First-principles data

According to r2SCAN+rVV10, RuZrI$_6$ in P31m, #157 (at a temperature of 300 K) has a force from third-order IFCs as % of that from second-order IFCs at classical thermal displacements of 20, a four-phonon scattering as a percentage of all scattering of heat-carrying phonons of 19 and a percentage of κ$_{lat}$ carried by phonon coherences of 3.

At the r2SCAN level, BiRuO4 in C2/c (at 300 K) shows a force from third-order IFCs as % of that from second-order IFCs at classical thermal displacements of 15, a four-phonon scattering as a percentage of all scattering of heat-carrying phonons of 11 and a percentage of κ$_{lat}$ carried by phonon coherences of 7.